Calculated properties

Task: estimate the r2SCAN+rVV10 shifted to the HSE06 gap result for Cu6NbVTe8 (P-42m).
Answer: refractive index at 589 nm (across c) 4.31 and refractive index at 589 nm (along c) 4.58

Q: What does r2SCAN+rVV10 shifted to the HSE06 gap give for SiP2S6 (R3)?
A: The refractive index at 589 nm (across c) is 2.95 and the refractive index at 589 nm (along c) is 2.40.

Task: estimate the r2SCAN+U shifted to the HSE06 gap result for Sr2CrSnO6 (C2/m).
Answer: refractive index at 589 nm (nearly perpendicular to the bc plane) 2.07, refractive index at 589 nm (along b) 2.29 and refractive index at 589 nm (at 6° from c) 2.32

Task: estimate the r2SCAN+rVV10 shifted to the HSE06 gap result for C10H16AgF6N4P (C2/c).
Answer: refractive index at 589 nm (at 7° from c) 1.62, refractive index at 589 nm (nearly perpendicular to the bc plane) 1.71 and refractive index at 589 nm (along b) 1.72

Task: estimate the r2SCAN shifted to the HSE06 gap result for jalpaite Ag3CuS2.
Answer: refractive index at 589 nm (across c) 3.54 and refractive index at 589 nm (along c) 3.53

Q: What does r2SCAN shifted to the HSE06 gap give for Sr2PuO5 (C2/c)?
A: The refractive index at 589 nm (at 7° from c) is 2.00, the refractive index at 589 nm (along b) is 2.05 and the refractive index at 589 nm (nearly perpendicular to the bc plane) is 2.08.

Q: What does r2SCAN+U+rVV10 shifted to the HSE06 gap give for TlCrGe2Cl8 (P-3)?
A: The refractive index at 589 nm (across c) is 2.15 and the refractive index at 589 nm (along c) is 2.13.

Task: estimate the r2SCAN shifted to the HSE06 gap result for BiSbO4 (P21/c).
Answer: refractive index at 589 nm (at 29° from c) 2.24, refractive index at 589 nm (along b) 2.31 and refractive index at 589 nm (at 46° from a) 2.42

Q: What does r2SCAN+rVV10 shifted to the HSE06 gap give for C12H9BrN4O (P-1)?
A: The refractive index at 589 nm (at 30° from b) is 1.55, the refractive index at 589 nm (at 28° from a) is 1.98 and the refractive index at 589 nm (at 36° from c) is 2.51.

Task: estimate the r2SCAN+rVV10 shifted to the HSE06 gap result for Li2TlInCl6 (R-3).
Answer: refractive index at 589 nm (across c) 1.79 and refractive index at 589 nm (along c) 1.84

Q: What does r2SCAN+U shifted to the HSE06 gap give for KGe2V3O9 (P63/mmc)?
A: The refractive index at 589 nm (across c) is 1.98 and the refractive index at 589 nm (along c) is 1.76.

Q: What does DFT (PBEsol) give for Ti2Ru2In (P4/mbm) (remark: doubtful: two programs disagree under PBEsol)?
A: The refractive index at 589 nm is 3.337.

Q: What does r2SCAN shifted to the HSE06 gap give for RbLu(SeO4)2 (C2/m)?
A: The refractive index at 589 nm (along b) is 1.62, the refractive index at 589 nm (perpendicular to the bc plane) is 1.62 and the refractive index at 589 nm (along c) is 1.65.

Task: estimate the r2SCAN+rVV10 shifted to the HSE06 gap result for Rb2Pt3Te4 (Fmmm).
Answer: refractive index at 589 nm (along a) 3.75, refractive index at 589 nm (along b) 3.77 and refractive index at 589 nm (along c) 4.59

Q: What does r2SCAN+rVV10 shifted to the HSE06 gap give for C12H8N2O4Zn (Fdd2)?
A: The refractive index at 589 nm (along a) is 1.79, the refractive index at 589 nm (along b) is 1.85 and the refractive index at 589 nm (along c) is 1.65.

Task: estimate the r2SCAN+rVV10 shifted to the HSE06 gap result for C10H28N32O8 (P-1).
Answer: refractive index at 589 nm (at 53° from b) 1.49, refractive index at 589 nm (at 33° from a) 1.95 and refractive index at 589 nm (at 31° from c) 2.00

Task: estimate the r2SCAN+rVV10 shifted to the HSE06 gap result for C9H13N4NdO9 (P-1).
Answer: refractive index at 589 nm (at 35° from a) 1.58, refractive index at 589 nm (at 30° from c) 1.91 and refractive index at 589 nm (at 55° from a) 1.98

Task: estimate the r2SCAN+rVV10 shifted to the HSE06 gap result for Y3BSe6 (Cmc21).
Answer: refractive index at 589 nm (along a) 2.90, refractive index at 589 nm (along b) 2.80 and refractive index at 589 nm (along c) 2.84

Task: estimate the r2SCAN shifted to the HSE06 gap result for ReP4 (Pbca).
Answer: refractive index at 589 nm (along a) 4.32, refractive index at 589 nm (along b) 4.86 and refractive index at 589 nm (along c) 4.61

Task: estimate the r2SCAN shifted to the HSE06 gap result for LaCu2AlS4 (I222).
Answer: refractive index at 589 nm (along a) 3.12, refractive index at 589 nm (along b) 3.21 and refractive index at 589 nm (along c) 3.04

Task: estimate the r2SCAN+U shifted to the HSE06 gap result for Li2CrTc3O8 (R3m).
Answer: refractive index at 589 nm (across c) 2.87 and refractive index at 589 nm (along c) 2.37

Task: estimate the r2SCAN+rVV10 shifted to the HSE06 gap result for Cs2BeCrSe4 (Fddd).
Answer: refractive index at 589 nm (along a) 1.89, refractive index at 589 nm (along b) 2.55 and refractive index at 589 nm (along c) 2.28

Task: estimate the r2SCAN shifted to the HSE06 gap result for α-PbO2-type GeO2 (Pbcn).
Answer: refractive index at 589 nm (along a) 1.95, refractive index at 589 nm (along b) 1.96 and refractive index at 589 nm (along c) 1.98
Experimentally, GeO2 (quartz type, P3121) has a refractive index of 1.724 (single crystal, at 589 nm, along c). Experimentally, GeO2 (α-quartz type, P3121) has a refractive index of 1.695 (in the basal plane).

Task: estimate the r2SCAN shifted to the HSE06 gap result for RaTa2O6 (Pbam).
Answer: refractive index at 589 nm (along a) 2.09, refractive index at 589 nm (along b) 2.07 and refractive index at 589 nm (along c) 2.20